First-principles data

DFT-r2SCAN run on Pa2Pu2S7 (Cm) finished: net magnetization = 1.09 Bohr magnetons per atom
DFT-r2SCAN run on Fr2RhF5 (P4/mmm), -3% biaxial strain in the (001) plane, other dimensions held (remark: without LO-TO splitting) finished: ω_max(Γ) = 516 1/cm
r²SCAN+rVV10 run on Mg2HgCdTe4 (R3m) finished: mass density = 5.32 g cm⁻³, energy relative to competing phases = 5 meV atom⁻¹, cohesive energy = 2.64 eV per atom
DFT-r2SCAN run on LiBa4Np3O12 (Im-3m) finished: energy above the convex hull = 22 meV atom⁻¹, cohesive energy = 6.07 eV per atom, mass density = 7.43 g cm⁻³, formation energy per atom including spin-orbit coupling = -3.246 eV per atom